Compound & Symmetry & System & Functional & Remark & Result \\
\hline
cubic YSe(100) on a hexagonal InN(10$\bar{1}$0) substrate & - & - & r2SCAN+rVV10 & - & shortest distance across 2.15 Å; interface dipole -1.74 eV \\
ZnGaSbTe & R3m & - & r2SCAN+rVV10 & - & volume 28.4 Å³ per atom \\
NiMn2O8 & P-3 & at 300 K & r2SCAN+U+rVV10 & - & lattice thermal conductivity 3.0 W/(m K); isotopically pure lattice thermal conductivity 3.0 W/(m K); lattice thermal conductivity in 100 nm grains 2.4 W/(m K); lattice thermal diffusivity 1.4 mm²/s; isochoric heat capacity 2.24 MJ/(m³ K); heat capacity weighted anharmonic linewidth percent of frequency 2.9 \\
SiGe$_3$ & R3m & +1.5% biaxial strain in the (0001) plane & MACE-MPA-0 (machine-learned potential) & - & energy relative to the unstrained cell 5.080 meV/atom; mean in-plane stress, positive in tension 2.332 GPa \\
CaLaRhGe$_2$ & C2/m & - & DFT (r2SCAN) & - & elastic constant (C46) 3.0 GPa \\
Zr$_6$PtAg & Pm$\bar{3}$ & - & MACE-MPA-0 (machine-learned potential) & - & shear modulus (Hill average) 32.22 GPa; Young's modulus (Hill average) 88.80 GPa; elastic constant C11 180.0 GPa; elastic constant C12 92.19 GPa; elastic constant C44 26.14 GPa; Poisson's ratio (Hill average) 0.378 \\
CaCo$_2$B$_2$ & I4/mmm & - & DFT (r2SCAN) & - & quadrupole coupling size (Co) 25.7 MHz; highest NQR line (Co) 5.51 MHz; field gradient Vzz (B) 1.22 ×10²¹ V/m²; field gradient's asymmetry (B) 0.00; quadrupole coupling size (B) 1.20 MHz; highest NQR line (B) 0.599 MHz \\
NbPd$_8$ & I4/mmm & - & DFT (r2SCAN) & - & resistivity at 300 K (a) 8.0 μΩ cm; resistivity at 300 K (c) 9.9 μΩ cm \\
Nb$_6$Mn$_6$BeSi$_3$As$_2$ & P3 & double counting: fixed, bands: r2scan, kelvin: 600 & r2SCAN+DMFT at 600 K with a fixed double counting, paramagnetic & - & paramagnet's gap by DMFT 0.0 eV; paramagnet's largest lasting local moment along one axis by DMFT 0.96 μB; largest instantaneous local moment along one axis by DMFT 2.23 μB \\
CdMg$_2$SSe$_2$ & Imm2 & - & PET-MAD-S 1.6+D3(BJ) (machine-learned potential) & - & volume 25.4 Å³ per atom \\
AuSbS2 & Pnma & - & rev-vdW-DF2 & - & onset of strong absorption (10 per μm) 1.340 eV; reflectance at 589 nm 45.95 %; refractive index at 589 nm 4.104; extinction coefficient at 589 nm 2.079; refractive index at 193 nm 1.694; extinction coefficient at 193 nm 1.838 \\
TiAu$_9$ & C2/m & - & DFT (r2SCAN) & - & mean interband ε2 from 800 to 2500 nm 51 \\
hexagonal Zr(0001) on an orthorhombic LaYO$_3$(100) substrate & - & - & r2SCAN+rVV10 & - & shortest distance across 2.06 Å; interface dipole 2.59 eV \\
Rb$_3$Er(PO$_4$)$_2$(01$\bar{1}$1) surface & P$\bar{3}$m1 & top layer a half-occupied layer of Rb, then O, from the bulk band edges & DFT (r2SCAN) & 4f levels left out & surface ionization energy 5.16 eV \\
tetragonal Mn$_3$Ga & - & -2% uniaxial strain along [001] & PET-OMat-S (machine-learned potential) & - & lowest optical phonon at the zone centre (negative if imaginary) 179.6 cm⁻¹ \\
Li2MgTl & Fm-3m & - & DFT (r2SCAN) & - & mean Bader charge (Li) 0.84 e; mean Bader charge (Mg) 0.91 e; mean Bader charge (Tl) -2.59 e \\